DFT results

Mg2Pd5Cu [Pbam] | DFT-r2SCAN | mean Bader basin volume V_Bader of Mg 5.3 Å3 | mean Bader basin volume V_Bader of Pd 19.1 Å3 | mean Bader basin volume V_Bader of Cu 12.1 Å3
SrPt4Zn8 [I4/mmm] | DFT-r2SCAN | mean Bader basin volume V_Bader of Sr 17.1 Å3 | mean Bader basin volume V_Bader of Pt 21.0 Å3 | mean Bader basin volume V_Bader of Zn 13.8 Å3
Mn22GeC6 [P-1] | DFT-r2SCAN | mean Bader basin volume V_Bader of Mn 10.8 Å3 | mean Bader basin volume V_Bader of Ge 15.2 Å3 | mean Bader basin volume V_Bader of C 9.8 Å3
Y2CrZnAs2O2 [P-4m2] | DFT-r2SCAN | mean Bader basin volume V_Bader of Y 13.9 Å3 | mean Bader basin volume V_Bader of Cr 13.2 Å3 | mean Bader basin volume V_Bader of Zn 14.1 Å3 | mean Bader basin volume V_Bader of As 28.4 Å3 | mean Bader basin volume V_Bader of O 13.1 Å3
TaNbCTe2 [P3m1] | r2SCAN+rVV10 | mean Bader basin volume V_Bader of Ta 12.9 Å3 | mean Bader basin volume V_Bader of Nb 13.0 Å3 | mean Bader basin volume V_Bader of C 12.6 Å3 | mean Bader basin volume V_Bader of Te 30.2 Å3
Rb2ZrF6 [Cmcm] | DFT-r2SCAN | mean Bader basin volume V_Bader of Rb 23.6 Å3 | mean Bader basin volume V_Bader of Zr 9.4 Å3 | mean Bader basin volume V_Bader of F 14.3 Å3
BaMg5Ga3 [Cmcm] | DFT-r2SCAN | mean Bader basin volume V_Bader of Ba 31.4 Å3 | mean Bader basin volume V_Bader of Mg 8.8 Å3 | mean Bader basin volume V_Bader of Ga 48.0 Å3
Cu2GaTeS2 [Cc] | DFT-r2SCAN | mean Bader basin volume V_Bader of Cu 14.1 Å3 | mean Bader basin volume V_Bader of Ga 14.6 Å3 | mean Bader basin volume V_Bader of Te 33.6 Å3 | mean Bader basin volume V_Bader of S 23.8 Å3